- Y3Pt2Ag (Cmmm): r²SCAN interband part of Im ε(ω) at a photon energy of 0.5 eV 50, interband part of Im ε(ω) at a photon energy of 0.75 eV 28, interband part of Im ε(ω) at a photon energy of 1 eV 16, interband part of Im ε(ω) at a photon energy of 1.25 eV 12, interband part of Im ε(ω) at a photon energy of 1.5 eV 8.5, interband part of Im ε(ω) at a photon energy of 2 eV 8.5
- CaLa2Ru (C2/m): r²SCAN interband part of Im ε(ω) at a photon energy of 0.5 eV 67, interband part of Im ε(ω) at a photon energy of 0.75 eV 48, interband part of Im ε(ω) at a photon energy of 1 eV 34, interband part of Im ε(ω) at a photon energy of 1.25 eV 26, interband part of Im ε(ω) at a photon energy of 1.5 eV 21, interband part of Im ε(ω) at a photon energy of 2 eV 19